Computed values

r2SCAN meta-GGA run on Ni5CoS8 (F-43m), +1.6% uniaxial strain along [110] finished: density = 4.912 g/cm³, mean distance to the nearest neighbour = 2.180 Å, shortest distance from S to its first shell of neighbours = 2.128 Å, longest distance from S to its first shell of neighbours = 2.289 Å, mean transverse strain = -0.486 %
r2SCAN meta-GGA run on Ir2CaSrO6 (Amm2), 1 + 1 superlattice finished: density = 8.595 g/cm³, mean distance to the nearest neighbour = 2.090 Å, lattice constant a = 7.361 Å, lattice constant b = 3.204 Å, lattice constant c = 9.962 Å, mean distance from Ca to its 8 nearest neighbours = 2.457 Å
r2SCAN meta-GGA run on TaCa2K3O6 (C2/m) finished: density = 4.40 g/cm³, energy above competing phases = -4 meV/atom, cohesive energy = 5.36 eV/atom
r2SCAN meta-GGA run on TaZr2Si2 (P4/mbm) finished: density = 7.91 g/cm³, energy above competing phases = -12 meV/atom, cohesive energy = 6.60 eV/atom, states at Fermi level = 0.35 per eV per atom
HSE06 hybrid DFT run on Ba2SeTe (R3m) finished: density = 5.016 g/cm³, mean distance to the nearest neighbour = 3.390 Å, lattice constant a = 4.704 Å, lattice constant c = 24.95 Å, shortest distance from Ba to another atom = 3.356 Å
r2SCAN meta-GGA run on In4Au3Ba2Sb (P-4m2) finished: density = 8.75 g/cm³
r2SCAN meta-GGA run on W2In2O5 (P-1) finished: density = 7.76 g/cm³, energy above competing phases = 104 meV/atom, cohesive energy = 5.53 eV/atom, states at Fermi level = 0.30 per eV per atom
r2SCAN+rVV10 run on HgMg2S3 (Fdd2) finished: density = 4.08 g/cm³, energy above competing phases = 56 meV/atom, cohesive energy = 3.42 eV/atom
r2SCAN+rVV10 run on ε-Bi2O3 finished: density = 8.94 g/cm³, energy above competing phases = 14 meV/atom, cohesive energy = 4.06 eV/atom; vs experiment: Bi2O3 (monoclinic, P21/c): cohesive energy = 3.573 eV per atom (0 K); Bi2O3 (α (bismite), P21/c): density = 9.371 g/cm³ (X-ray)
r2SCAN meta-GGA run on HfAg2GeO5 (P-1) finished: density = 6.23 g/cm³, energy above competing phases = 131 meV/atom, cohesive energy = 5.16 eV/atom
r2SCAN meta-GGA run on BiSc2Te (P6_3/mmc) finished: density = 6.70 g/cm³, energy above competing phases = 15 meV/atom, cohesive energy = 4.25 eV/atom, states at Fermi level = 0.62 per eV per atom
r2SCAN meta-GGA run on Ca2Ba2Sb2O (I4/mmm) finished: density = 4.78 g/cm³, energy above competing phases = -44 meV/atom, cohesive energy = 4.21 eV/atom
r2SCAN meta-GGA run on NiGe6 (I4/mmm) finished: density = 6.38 g/cm³, energy above competing phases = 286 meV/atom, cohesive energy = 3.78 eV/atom, states at Fermi level = 0.33 per eV per atom
r2SCAN meta-GGA run on Bi5MnLaCa3 (P2_1/m) finished: density = 7.07 g/cm³, energy above competing phases = 30 meV/atom, cohesive energy = 3.30 eV/atom
r2SCAN meta-GGA run on ZnPt14Ge (R3m) finished: density = 19.67 g/cm³, energy above competing phases = 45 meV/atom, cohesive energy = 5.45 eV/atom, states at Fermi level = 1.13 per eV per atom
r2SCAN+rVV10 run on non-crystalline Zr–Hf–Al–O–N (26.8 at.% Zr, 9.3 at.% Hf, 2.7 at.% Al, 30.6 at.% O and 30.6 at.% N) (remark: a learned potential made the glass) finished: density = 6.56 g/cm³
r2SCAN meta-GGA run on Ti5HfC4 (C2/m) finished: density = 6.09 g/cm³, energy above competing phases = 94 meV/atom, cohesive energy = 6.84 eV/atom, states at Fermi level = 0.57 per eV per atom
r2SCAN meta-GGA run on Ga2SrGe2O8 (C2/c) finished: density = 4.25 g/cm³, energy above competing phases = 24 meV/atom, cohesive energy = 5.10 eV/atom
r2SCAN+rVV10 run on non-crystalline La13.5Ti11.7Hf10.3O64.4 (remark: a learned potential made the glass) finished: density = 6.44 g/cm³
HSE06 hybrid DFT run on TaAlCa2O6 (Fm-3m) finished: density = 5.653 g/cm³, mean distance to the nearest neighbour = 2.052 Å, lattice constant a = 7.670 Å, mean distance from the Ca site to its 12 nearest neighbours = 2.712 Å
r2SCAN+U run on Cr2Ca3Si3O12 garnet finished: density = 3.84 g/cm³, energy above competing phases = -31 meV/atom; vs experiment: density = 3.9 g/cm³ (garnet)
r2SCAN+U run on Ti2MnMgO6 (R3) finished: density = 4.26 g/cm³, energy above competing phases = 3 meV/atom
r2SCAN+U run on Ac2NiCrO6 (C2/m) finished: density = 8.95 g/cm³, energy above competing phases = -19 meV/atom
r2SCAN+rVV10 run on NbSe3Br (P-1) finished: density = 5.09 g/cm³, cohesive energy = 4.01 eV/atom